With r2SCAN+U, we obtain for MgCoCr4O8 [I-4m2] (at 300 K) a cubic anharmonic force as a percentage of the harmonic force at classical thermal displacements of 15, a percent 4-phonon contribution to τ⁻¹ of heat-carrying phonons of 3 and a tunnelling contribution as a percentage of thermal conductivity of 0.00.
Calculations on Tm2Ru2O7 [Fd-3m] (at 600 K) with r²SCAN yield a cubic anharmonic force as a percentage of the harmonic force at classical thermal displacements of 19, a percent 4-phonon contribution to τ⁻¹ of heat-carrying phonons of 13 and a tunnelling contribution as a percentage of thermal conductivity of 25.
Calculations on MgCa<sub>4</sub>Te<sub>5</sub> [R-3m, No. 166] (at 300 K) with r2SCAN+rVV10 yield a cubic anharmonic force as a percentage of the harmonic force at classical thermal displacements of 21, a percent 4-phonon contribution to τ⁻¹ of heat-carrying phonons of 11 and a tunnelling contribution as a percentage of thermal conductivity of 8.
Calculations on AlLuO<sub>3</sub> perovskite (at 600 K) with r²SCAN yield a cubic anharmonic force as a percentage of the harmonic force at classical thermal displacements of 17, a percent 4-phonon contribution to τ⁻¹ of heat-carrying phonons of 10 and a tunnelling contribution as a percentage of thermal conductivity of 15.
With r²SCAN, we obtain for BaY2F8 [C2/m] (at 600 K) a cubic anharmonic force as a percentage of the harmonic force at classical thermal displacements of 24, a percent 4-phonon contribution to τ⁻¹ of heat-carrying phonons of 17 and a tunnelling contribution as a percentage of thermal conductivity of 36.
With r2SCAN+U, we obtain for Ni<sub>3</sub>PtO<sub>8</sub>B<sub>2</sub> [C2/m, No. 12] (at 300 K) a cubic anharmonic force as a percentage of the harmonic force at classical thermal displacements of 13, a percent 4-phonon contribution to τ⁻¹ of heat-carrying phonons of 4 and a tunnelling contribution as a percentage of thermal conductivity of 1.
Calculations on Ga<sub>2</sub>Ag<sub>2</sub>TeSe<sub>3</sub> [C2, No. 5] (at 300 K) with r2SCAN+rVV10 yield a cubic anharmonic force as a percentage of the harmonic force at classical thermal displacements of 23, a percent 4-phonon contribution to τ⁻¹ of heat-carrying phonons of 28 and a tunnelling contribution as a percentage of thermal conductivity of 19.
With r²SCAN, we obtain for Al2AsP [P-4m2] (at 300 K) a cubic anharmonic force as a percentage of the harmonic force at classical thermal displacements of 16, a percent 4-phonon contribution to τ⁻¹ of heat-carrying phonons of 7 and a tunnelling contribution as a percentage of thermal conductivity of 0.00.
Calculations on Tb7CoI12 [R-3] (at 600 K) with r2SCAN+rVV10 yield a cubic anharmonic force as a percentage of the harmonic force at classical thermal displacements of 29, a percent 4-phonon contribution to τ⁻¹ of heat-carrying phonons of 12 and a tunnelling contribution as a percentage of thermal conductivity of 24.
Calculations on Bi<sub>2</sub>InLiK<sub>2</sub> [Ibam, No. 72] (at 300 K) with r2SCAN+rVV10 yield a cubic anharmonic force as a percentage of the harmonic force at classical thermal displacements of 25, a percent 4-phonon contribution to τ⁻¹ of heat-carrying phonons of 8 and a tunnelling contribution as a percentage of thermal conductivity of 6.
Calculations on rock salt BaTe [Fm-3m, No. 225] (at 300 K) with r2SCAN+rVV10 yield a cubic anharmonic force as a percentage of the harmonic force at classical thermal displacements of 20, a percent 4-phonon contribution to τ⁻¹ of heat-carrying phonons of 20 and a tunnelling contribution as a percentage of thermal conductivity of 0.00.
With r²SCAN, we obtain for Ag2Ga2SeS3 [C2] (at 300 K) a cubic anharmonic force as a percentage of the harmonic force at classical thermal displacements of 22, a percent 4-phonon contribution to τ⁻¹ of heat-carrying phonons of 27 and a tunnelling contribution as a percentage of thermal conductivity of 15.
Calculations on AlNaP<sub>2</sub>S<sub>6</sub> [Fdd2, No. 43] (at 300 K) with r²SCAN yield a cubic anharmonic force as a percentage of the harmonic force at classical thermal displacements of 15, a percent 4-phonon contribution to τ⁻¹ of heat-carrying phonons of 7 and a tunnelling contribution as a percentage of thermal conductivity of 14.
Calculations on Ni [Fm-3m, No. 225] (at 300 K) with r²SCAN yield a cubic anharmonic force as a percentage of the harmonic force at classical thermal displacements of 16, a percent 4-phonon contribution to τ⁻¹ of heat-carrying phonons of 16 and a tunnelling contribution as a percentage of thermal conductivity of 0.00.
With r²SCAN, we obtain for ScSe<sub>2</sub> [C2/m, No. 12] (at 600 K) a cubic anharmonic force as a percentage of the harmonic force at classical thermal displacements of 28, a percent 4-phonon contribution to τ⁻¹ of heat-carrying phonons of 15 and a tunnelling contribution as a percentage of thermal conductivity of 7.
Calculations on Nd<sub>3</sub>Si<sub>2</sub>O<sub>8</sub>Cl [C2/c, No. 15] (at 600 K) with r²SCAN yield a cubic anharmonic force as a percentage of the harmonic force at classical thermal displacements of 20, a percent 4-phonon contribution to τ⁻¹ of heat-carrying phonons of 21 and a tunnelling contribution as a percentage of thermal conductivity of 47.
Calculations on AgCd2InS4 [I-42m] (at 300 K) with r2SCAN+rVV10 yield a cubic anharmonic force as a percentage of the harmonic force at classical thermal displacements of 23, a percent 4-phonon contribution to τ⁻¹ of heat-carrying phonons of 39 and a tunnelling contribution as a percentage of thermal conductivity of 6.
With r2SCAN+rVV10, we obtain for Cd<sub>4</sub>TeSe<sub>3</sub> [P-43m, No. 215] (at 300 K) a cubic anharmonic force as a percentage of the harmonic force at classical thermal displacements of 24, a percent 4-phonon contribution to τ⁻¹ of heat-carrying phonons of 33 and a tunnelling contribution as a percentage of thermal conductivity of 3.
Calculations on HgOHF [P2<sub>1</sub>2<sub>1</sub>2<sub>1</sub>, No. 19] (at 300 K) with r²SCAN yield a cubic anharmonic force as a percentage of the harmonic force at classical thermal displacements of 27, a percent 4-phonon contribution to τ⁻¹ of heat-carrying phonons of 16 and a tunnelling contribution as a percentage of thermal conductivity of 12.
With r²SCAN, we obtain for Ta<sub>2</sub>BaO<sub>6</sub> [Pbam, No. 55] (at 600 K) a cubic anharmonic force as a percentage of the harmonic force at classical thermal displacements of 20, a percent 4-phonon contribution to τ⁻¹ of heat-carrying phonons of 13 and a tunnelling contribution as a percentage of thermal conductivity of 26.
Calculations on MoO<sub>3</sub> [P6<sub>3</sub>, No. 173] (at 300 K) with r²SCAN yield a cubic anharmonic force as a percentage of the harmonic force at classical thermal displacements of 14, a percent 4-phonon contribution to τ⁻¹ of heat-carrying phonons of 5 and a tunnelling contribution as a percentage of thermal conductivity of 3.
Calculations on Pd<sub>2</sub>Nb [Immm, No. 71] (at 300 K) with r²SCAN yield a cubic anharmonic force as a percentage of the harmonic force at classical thermal displacements of 15, a percent 4-phonon contribution to τ⁻¹ of heat-carrying phonons of 11 and a tunnelling contribution as a percentage of thermal conductivity of 1.
With r2SCAN+rVV10, we obtain for MgBeTe2 [I-42d] (at 600 K) a cubic anharmonic force as a percentage of the harmonic force at classical thermal displacements of 28, a percent 4-phonon contribution to τ⁻¹ of heat-carrying phonons of 25 and a tunnelling contribution as a percentage of thermal conductivity of 2.
With r²SCAN, we obtain for VCrS<sub>3</sub> [P2<sub>1</sub>/m, No. 11] (at 600 K) a cubic anharmonic force as a percentage of the harmonic force at classical thermal displacements of 23, a percent 4-phonon contribution to τ⁻¹ of heat-carrying phonons of 6 and a tunnelling contribution as a percentage of thermal conductivity of 4.